Simulation summary

crystal & space group & case & theory & remark & result \\
\hline
NiCoCr4S8 & F-43m & - & r²SCAN & - & average on-site harmonic force constant for nickel 124 N/m; average on-site harmonic force constant for cobalt 145 N/m; average on-site harmonic force constant for chromium 188 N/m; average on-site harmonic force constant for sulfur 155 N/m \\
CdPb2I6 & C2/m & - & HISS & - & calculated E_g^dir 3.437 eV \\
CoZrBr6 & C2/c & - & r2SCAN+U+rVV10 & - & net magnetic moment μ 0.00 μB/atom \\
bilayer of Nb2CS2 & - & - & r2SCAN+rVV10 & this method failed a lab check: work of separation & reversible work of separation per unit interface area 0.381 J/m^2 \\
Cs6CaS4 & P63mc & - & HSE06 & - & calculated bandgap 2.95 eV \\
Li2PtIn & F-43m & - & PBEsol + SOC & - & resistivity temperature coefficient α at room temperature 0.36 % per K; 77 K resistivity 1.8 micro-ohm cm; ρ_wire (8 nm, 300 K, best of three axes) 23 micro-ohm cm; current-weighted carrier mean free path ℓ (300 K) 11 nm; Drude relaxation time at room temperature 11 fs; electronic thermal conductivity LσT at room temperature (Wiedemann–Franz) 77 W/m-K \\
ZrMoN2 & P-6 & - & PET-OMat-S (machine-learned potential) & - & G_VRH 128.8 GPa; Young's modulus (Voigt–Reuss–Hill average) 332.0 GPa; elastic stiffness c11 412.9 GPa; elastic stiffness c12 203.1 GPa; elastic stiffness c13 153.2 GPa; elastic stiffness c33 513.1 GPa \\
C24H30Cl4N4O2 & P-1 & - & r2SCAN+rVV10 & - & hole effective mass along [01−1] 1.4 mₑ; hole effective mass at 10° from [1−1−1] 31 mₑ \\
Ti2Ta3B6 & Cmmm & - & r²SCAN & - & net magnetic moment μ 0.00 μB/atom \\
Ti4GeSi3 & P21/m & Ti 2p core level, reference: titanium, in space group 194 & r²SCAN & - & binding energy E_B (E_F = 0) 453.97 eV; BE shift 0.17 eV; initial-state core-level shift 0.10 eV; final-state screening contribution to the chemical shift 0.07 eV \\
MgHgSi2P4 & I-4 & point defect v_Si, Wyckoff 2d, x = 0, y = 0.5, z = 0.75 & r2SCAN with HSE06 band edges & further charges may be stable & (4-/2-) transition level above the valence band 2.07 eV; (4-/2-) transition level below the conduction band 0.13 eV \\
CrSbTe3 & Pnma & - & r2SCAN+rVV10 & - & modulus of elasticity in shear 19.1 GPa; Young modulus 48.1 GPa; Poisson's ratio ν 0.26; mass density 6.32 g/cm^3; B 32.5 GPa; elastic anisotropy (universal index) 0.80 \\
Sn2CGe & P63mc & - & PET-MAD-S 1.6 (machine-learned potential) & - & bulk elastic modulus 72 GPa \\
WRh9Ga2 & P4/mmm & - & r²SCAN & - & optical reflectivity R at 450 nm 66 %; optical reflectivity R at 550 nm 66 %; optical reflectivity R at 633 nm 63 %; optical reflectivity R at 650 nm 64 % \\
3R-MoSe2 & R3m & point defect Zr_Mo & r2SCAN+rVV10, against HSE06's band edges & - & min(E_T − E_V, E_C − E_T) for the deepest defect level 0.67 eV \\
HgGeF6 & R-3 & - & r2SCAN + SOC & - & magnitude of the valence-band spin splitting 0.00 meV; valence-band spin-splitting coefficient α 0.00 eV Å; spin splitting of the conduction band 0.00 meV; conduction-band spin-splitting coefficient α 0.00 eV Å \\
NbAuPd & Cmme & - & GGA-PBEsol & doubtful: it relaxed to a cell whose proportions differ from the given one's by over 8% & atomic volume 16.3 Å3/atom \\
eta-Ti3N2 & - & 15 GPa & HSE06 & - & lowest zone-center optical phonon frequency (negative if imaginary) 176.7 cm^-1 \\
V2O5 & Pnma & - & r2SCAN + SOC & - & magnitude of the valence-band spin splitting 0.00 meV; valence-band spin-splitting coefficient α 0.00 eV Å; spin splitting of the conduction band 0.00 meV; conduction-band spin-splitting coefficient α 0.00 eV Å \\
NaCu4S4 & P-3m1 & - & LDA & - & density of states within about 0.4 eV of the Fermi energy 0.247 states/eV per atom \\
Tl(0001) on SrMoO4(001) (scheelite structure) & - & - & r2SCAN+rVV10 with HSE06 band edges & - & Schottky barrier Φ_n 0.699 eV \\
La4Rh7As6 & Im-3m & - & r²SCAN & - & mean Bader basin volume V_Bader of La 19.2 Å³; mean Bader basin volume V_Bader of Rh 18.1 Å³; mean Bader basin volume V_Bader of As 19.5 Å³ \\
Cs4AlSbCl12 & P4/mmm & - & r2SCAN+rVV10 shifted to the HSE06 gap & - & zero-frequency electronic refractive index 1.77; ion-clamped dielectric constant 3.13; optical constant n at 589 nm 1.91; long-wavelength birefringence 0.016; birefringence value (Δn) at λ = 589 nm 0.002; photon energy hν at the 1 per micron onset of direct absorption 2.11 eV \\
Mg3Fe9O16 & P1 & - & r2SCAN+U & - & net magnetic moment μ 0.50 μB/atom \\